1. AgCrTe2 in #160: r²SCAN+rVV10 bulk modulus B 59 GPa